vanadium diboride (VB2) (R-3m) was studied in r²SCAN, where its S_298.15 equals 34.74 J/(mol K). In experiments on VB2 (P6/mmm), the standard entropy is 7.2 cal/(mol K) (298 K).
Within r²SCAN, CaMgSe2 (R-3m) is found to have a S_298.15 of 134.48 J/(mol K).
CsBr (R3m) was studied in r²SCAN, where its S_298.15 equals 116.50 J/(mol K). As measured, CsBr (Pm-3m) has a standard entropy of 113.1 J/(mol K) (298 K).
Within GGA-PBEsol, α-NaFeO2-type SrHfN2 is found to have a S_298.15 of 92.20 J/(mol K).
Within r²SCAN, SrMg2P2 (P-3m1) is found to have a S_298.15 of 133.75 J/(mol K).
Ca2BiI (R-3m) was studied in r²SCAN, where its S_298.15 equals 185.88 J/(mol K).